First-principles data

With TM, we obtain for IrO2 (P42/mnm) a density of states within about 0.4 eV of the Fermi level of 0.476 states/eV per atom.
Calculations on the scandium cobalt germanide Sc2Co2Ge3 (Cmcm, #63) with GGA-PBEsol yield a density of states within about 0.4 eV of the Fermi level of 0.708 states/eV per atom.
With WC, we obtain for the hafnium niobium oxide HfNbO4 (Pc, #7) a density of states within about 0.4 eV of the Fermi level of 0.443 states/eV per atom.
With vdW-DF2, we obtain for the Co-Pd-Ni compound Co6Pd2Ni (C2/m, #12) a density of states within about 0.4 eV of the Fermi level of 1.139 states/eV per atom, a spin polarisation near the Fermi level of -59.40 % and a largest spin moment on one atom of 1.671 μB.
With WC, we obtain for the hafnium titanium niobium silicide HfTiNb2Si8 (P2, #3) a density of states within about 0.4 eV of the Fermi level of 0.279 states/eV per atom.
With DFT-LDA, we obtain for the cadmium manganese oxide Cd2MnO3 (P63mc, #186) (remark: not the ground state) a density of states within about 0.4 eV of the Fermi level of 0.149 states/eV per atom, a spin polarisation near the Fermi level of 67.59 % and a largest spin moment on one atom of 4.212 μB.
With GGA-PBEsol, we obtain for the Au-Zn-In compound Au8Zn2In (C2/m, #12) a density of states within about 0.4 eV of the Fermi level of 0.272 states/eV per atom.
With HSE, we obtain for bismuth on the antimony site (site 5 of 5) in Ga8As3Sb5 (P1, #1) (1 of 10 replaced) a density of states within about 0.4 eV of the Fermi level of 0.031 states/eV per atom.
Calculations on neutral gallium on the titanium site in Ti-Ni-Ga compound Ti2Ni2Ga (P4/mbm, #127) (30 atoms per supercell) with r²SCAN yield a density of states within about 0.4 eV of the Fermi level of 0.606 states/eV per atom.
Calculations on the Hf-Zr-Pt-Cu compound Hf5Zr3Pt2Cu2 (Cm, #8) with r²SCAN yield a density of states within about 0.4 eV of the Fermi level of 0.636 states/eV per atom.
Calculations on the La-Zn-In compound LaZnIn (P63mc, #186) with GGA-PBEsol yield a density of states within about 0.4 eV of the Fermi level of 0.396 states/eV per atom.
With r²SCAN, we obtain for the Mo-Pd compound MoPd2 (Fmmm, #69) (in the unit cell of CrPd2) a density of states within about 0.4 eV of the Fermi level of 0.733 states/eV per atom.
Calculations on the Zr-Co-Ir-Pt compound Zr8Co2IrPt (P422, #89) ((1,1) superlattice) with MN12-L yield a density of states within about 0.4 eV of the Fermi level of 1.149 states/eV per atom.
With HSE, we obtain for magnesium on the silver site (5-fold site) in La-Ag-In-Al compound La2Ag3InAl4 (P-4m2, #115) (1 of 12 replaced) a density of states within about 0.4 eV of the Fermi level of 0.371 states/eV per atom.
Calculations on Ti8TaWCo6 (I4/mmm) with r²SCAN yield a density of states within about 0.4 eV of the Fermi level of 1.047 states/eV per atom and an energy of mixing from Ti4WCo3 and Ti4TaCo3 in the P4/mmm structure of 8.902 meV/atom.
With HSE, we obtain for UCo2Si2 (Fmmm) (+3% biaxial strain in the (001) plane) a density of states within about 0.4 eV of the Fermi level of 0.359 states/eV per atom, a spin polarisation near the Fermi level of 1.52 % and a largest spin moment on one atom of 2.239 μB.
With HSE, we obtain for the Ir-Cu-Au-Zn compound Ir4CuAuZn6 (C2/m, #12) (chemically ordered, Immm) a density of states within about 0.4 eV of the Fermi level of 0.175 states/eV per atom.
With r²SCAN, we obtain for hafnium on the tantalum site (4-fold site) in Ta5B2Ge (Fmmm, #69) (1 of 20 replaced) a density of states within about 0.4 eV of the Fermi level of 0.357 states/eV per atom.
Calculations on the magnesium aluminum boride MgAlB4 (P6/mmm, #191) ((2,2) superlattice) with WC yield a density of states within about 0.4 eV of the Fermi level of 0.124 states/eV per atom.
Calculations on the cobalt copper selenide Co4CuSe8 (F-43m, #216) (-0.5% (111) biaxial strain) with r²SCAN yield a density of states within about 0.4 eV of the Fermi level of 0.501 states/eV per atom, an energy relative to the unstrained cell of 0.232 meV/atom and a mean in-plane stress, positive in tension of -0.434 GPa.
Calculations on Ca2LaAlN (P2/m) with GGA-PBEsol yield a density of states within about 0.4 eV of the Fermi level of 0.802 states/eV per atom.
With LDA (VWN), we obtain for the Ru-Co compound Ru2Co3 (C2/m, #12) a density of states within about 0.4 eV of the Fermi level of 1.325 states/eV per atom, a spin polarisation near the Fermi level of -26.55 % and a largest spin moment on one atom of 1.653 μB.
Calculations on GaAl2AsN2 (P3m1, #156) with AM05 yield a density of states within about 0.4 eV of the Fermi level of 0.126 states/eV per atom.
Calculations on the hafnium titanium cobalt boride HfTiCo2B6 (C2/m, #12) ((2,2) superlattice) with vdW-DF2 yield a density of states within about 0.4 eV of the Fermi level of 0.328 states/eV per atom.